DFT results

## Bi1.75Cr0.25S3 (P1), random alloy
r²SCAN+rVV10 results
remark: The cell didn't keep the structure that is given, since its atoms moved up to 1.4 Å from their sites, so its values are those of a distorted form
enthalpy of mixing: 24.4 meV/atom
Ω (regular solution model): 0.557 eV per shared site
net magnetic spin moment μ_spin: 0.15 μB/atom
volumetric mass density: 6.20 g/cm³
deviation from Vegard's law, (V − V_Vegard)/V_Vegard: 4.5 %

## Al3RhCoMo (P4/mmm), periodic 1/1 multilayer
LDA results
calculated VBM–CBM gap: 0.0 eV

## InAu6Ca2 (P-3m1)
r2SCAN results
CIELAB lightness L*: 88
a* coordinate in CIELAB color space: -1
b*: 5
metric chroma C*ab: 6

## Ga3LaBaO7 (Cmm2)
r2SCAN results
electron Fröhlich coupling constant: 2.13
stabilisation energy of the electron polaron: 115 meV
m*_pol (electron): 0.59 m_0
⟨ħω_LO⟩: 53 meV

## In4Se3S (Cm)
BEEF-vdW results
electron effective mass m*: 0.13 m_0

## CuY2Se (Cmcm)
r²SCAN+rVV10 results
volume: 23 Å³ per atom

## PaEu3O6 (R-3)
r2SCAN results
volume: 17 Å³ per atom

## Sn3Zr10Sb3 (P-62m)
r2SCAN results
4d orbital population per Zr atom (occupied states): 3.2
DOS-weighted average of E − EF over occupied Zr 4d states: -1.98 eV
5s orbital population per Sn atom (occupied states): 1.3
DOS-weighted average of E − EF over occupied Sn 5s states: -8.22 eV
5p orbital population per Sn atom (occupied states): 3.0
DOS-weighted average of E − EF over occupied Sn 5p states: -2.95 eV

## AlSc2Y (Immm)
r2SCAN results
dNN(Sc–Al): 2.93 Å
dNN(Y–Al): 3.12 Å

## PtGe2P2 (P2_1/c)
r2SCAN results
magnetization M: 0.0 μB/atom

## Ga4Pd7Co (Pm)
r2SCAN results
volume: 14 Å³ per atom

## AgSr2O3 (Immm)
r2SCAN results
electric field gradient Vzz at Ag: 17.1 ×10²¹ V/m²
quadrupole asymmetry parameter for silver: 0.05
electric field gradient Vzz at Sr: -3.25 ×10²¹ V/m²
quadrupole asymmetry parameter for strontium: 0.42
magnitude of the Sr quadrupole coupling constant: 23.9 MHz
highest Sr NQR frequency: 3.93 MHz

## Ca2Ag3Au (Cm), (010) surface, ending in Ca2Ag3Au over Ca2Ag3Au
r2SCAN results
work function: 3.5 eV

## RbHgF3(100) with a monoclinic HfO2(11-1) overlayer
r²SCAN+rVV10 results
work of separation: 1.48 J/m^2
minimum interfacial distance: 2.11 Å
interface dipole potential step ΔV: 1.54 eV

## Hf5C4O (C2/m)
r2SCAN results
ε2 at 0.5 eV excluding the intraband (Drude) term: 26
ε2 at 0.75 eV excluding the intraband (Drude) term: 7.4
ε2 at 1 eV excluding the intraband (Drude) term: 3.3
ε2 at 1.25 eV excluding the intraband (Drude) term: 5.7
ε2 at 1.5 eV excluding the intraband (Drude) term: 9.6
ε2 at 2 eV excluding the intraband (Drude) term: 6.6

## Pt2Nb2Se5Te3 (Pm)
r²SCAN+rVV10 results
calculated VBM–CBM gap: 0.0 eV